Computed values

## Mg2C (Fm-3m)
HSE06 results
unit cell volume: 158.7 Å³
number of formula units Z: 4
volume per atom: 13.23 Å³

## AgAlSiSe4 (I-4)
PET-OMat-S (machine-learned potential) results
volume of the unit cell: 356.6 Å³
number of formula units Z: 2

## scheelite-type LuVO4
HSE12s results
cell volume V (Z = 4): 269.8 Å³

## Ni3B (R-3c)
PW91 results
unit cell volume (hexagonal axes): 242.6 Å³
number of atoms in the cell: 24

## Zn2Si2P2SbAs (C2)
r2SCAN-L results
volume of the unit cell (16 atoms): 344.6 Å³
volume per atom: 21.54 Å³

## BaAl2SnO6 (I-42m)
MACE-MPA-0 (machine-learned potential) results
unit cell volume: 230.4 Å³
number of formula units Z: 2
volume per atom: 11.52 Å³

## Ba2Cd2Au4ZnCu (C222)
r2SCAN+SOC results
unit cell volume: 477.6 Å³
number of atoms in the cell: 20

## beta-Bi2Pd
r2SCAN+rVV10 results
unit cell volume (6 atoms): 147.5 Å³

## Si3As2Se8 (Pccm)
rev-vdW-DF2 results
cell volume (26 atoms): 697.1 Å³
volume per atom: 26.81 Å³

## Cu2TiSe3 (C2/m)
r2SCAN results
volume of the conventional unit cell (24 atoms): 469.0 Å³
volume per atom: 19.54 Å³

## NbPt (Pmma)
PBEsol results
unit cell volume: 63.64 Å³
number of formula units Z: 2
volume per atom: 15.91 Å³

## CsAg3O2 (P-3m1)
PBE results
volume of the unit cell (Z = 1): 166.3 Å³
volume per atom: 27.72 Å³

## LiCr(CN2)2 (Pnnm)
PBE results
unit cell volume (Z = 2): 165.3 Å³

## PbCd15Ga16O16N16 (P1)
HSE06 results
conventional cell volume: 865.9 Å³
number of formula units Z: 1
volume per atom: 13.53 Å³

## Na2SeCl2Br4 (I4/m)
r2SCAN+D4 results
cell volume: 494.7 Å³
number of formula units Z: 2

## La3Au (P63/mmc)
PET-OMat-S (machine-learned potential) results
unit cell volume (8 atoms): 243.1 Å³
volume per atom: 30.39 Å³